{"formula": "delafossite AgInO2", "sg": "R-3m", "case": "+1.2% biaxial strain in the (0001) plane", "xc": "DFT-PBEsol", "remark": "doubtful: the gap is so narrow that the bands may be inverted", "direction-averaged hole mass mh (harmonic mean) [m_0]": 1.420}